First-principles data

## Sc3NiGe2 in No. 62
PBEsol+DMFT at 600 K with a fixed double counting results
magnetic-ion PDOS normalized to the total DOS at the poorer DMFT gap edge (0 when the gap is absent or determined by a wide band): 0.00 %
electronic heat capacity coefficient by DMFT: 7.68 mJ/(mol K²)

## MgNiGaO4 in No. 74, +0.5% (100) biaxial strain
PBEsol+DMFT results
Sommerfeld coefficient γ: 26.936 mJ/(mol K²)

## BeGeN2 in Pna21
r2SCAN, harmonic, at constant volume results
CV(298 K) from r2SCAN harmonic phonons: 58.0 J/(mol K)

## Ti3SiO in No. 63, element: Si
a learned potential, harmonic, at constant volume, without any electrons' part, on a structure that the potential relaxed and DFT didn't results
constant-volume heat capacity CV at 298 K (MLIP, harmonic approximation): 102.5 J/(mol K)